Task: estimate the N12 result for SiCl2F3I (Cmce).
Answer: theoretical E_gap 2.3 eV

Task: estimate the optPBE-vdW result for B5N2Sb3 (Cm).
Answer: theoretical E_gap 0.0 eV